Simulation summary

SrLa3Ru in Pm-3m, cubic
functional: r2SCAN meta-GGA
abs. cross section per particle volume (small sphere in water, 400–700 nm): 17 μm²/μm³
abs. cross section per particle volume (small sphere in water, 700–1350 nm): 7.1 μm²/μm³

Cs2ZnPo2 in C2/c, monoclinic
functional: r2SCAN meta-GGA
unit cell dimension a: 10.91 Å
unit cell dimension b: 15.64 Å
c-axis length: 7.393 Å

La4SiN2 in Cmcm
functional: r2SCAN meta-GGA
principal EFG component Vzz at the Si site: 1.52 ×10²¹ V/m²
asymmetry parameter η of the Si EFG tensor: 0.72
principal EFG component Vzz at the N site: -1.35 ×10²¹ V/m²
asymmetry parameter η of the N EFG tensor: 0.02
absolute value of the nuclear quadrupole coupling constant of nitrogen: 0.669 MHz
frequency of the uppermost N NQR line: 0.505 MHz

Tm2ReB6 in Pbam, orthorhombic
functional: r2SCAN meta-GGA
electronic density of states N(EF) with SO coupling: 0.18 per eV per atom

CsRbAuAs in P2_1/m, monoclinic
functional: r2SCAN+rVV10
calculated electronic band gap: 1.0 eV

PrCuIn in P-62m, hexagonal
functional: r2SCAN meta-GGA
Drude plasma frequency: 2.84 eV
rms band velocity at the Fermi level: 3.40 ×10⁵ m/s
λ × ρ0: 22.3 ×10⁻¹⁶ Ω m²
minimum plasma frequency: 2.25 eV
ħω_p (max): 3.74 eV
resistivity–mean free path product along the best axis: 12.7 ×10⁻¹⁶ Ω m²

Zr2Ge in P4/nmm, tetragonal
functional: r2SCAN meta-GGA
phonon-limited basal-plane resistivity at 300 K: 35.48 μΩ cm
phonon contribution to the c-axis resistivity at 300 K: 58.09 μΩ cm
electron-phonon coupling strength λ: 0.507
electronic mean free path at T = 300 K: 4.267 nm

CaPd4Au8 in I4/mmm, tetragonal
functional: r2SCAN meta-GGA
absorptive part of the interband relative permittivity at 0.5 eV: 92
absorptive part of the interband relative permittivity at 0.75 eV: 53
absorptive part of the interband relative permittivity at 1 eV: 28
absorptive part of the interband relative permittivity at 1.25 eV: 20
absorptive part of the interband relative permittivity at 1.5 eV: 17
absorptive part of the interband relative permittivity at 2 eV: 14

Zn3NiTe5 in P1, triclinic
functional: r2SCAN+rVV10
formation energy from the elements: -0.2 eV per atom

ZrRu2Sn in Fm-3m, cubic, -0.5% biaxial strain in the (001) plane
functional: DFT (PBEsol)
lowest ω_opt(Γ) (< 0 if imaginary): 187.9 1/cm

CaZr(AsO4)2 in I-4m2, tetragonal
functional: r2SCAN shifted to the HSE06 gap
direct absorption onset at α = 1 μm⁻¹: 6.13 eV
calculated onset energy in excess of the band gap Eg: 0.39 eV
direct absorption onset at α = 10 μm⁻¹: 6.43 eV
linear absorption coefficient (direct transitions, 589 nm): 0.00 per μm
theoretical maximum power conversion efficiency of a 0.5 μm thick solar cell from direct absorption: 0.0 %

BaInTe2 in P2_1/c, monoclinic
functional: r2SCAN+rVV10
ρ: 5.22 g/cm^3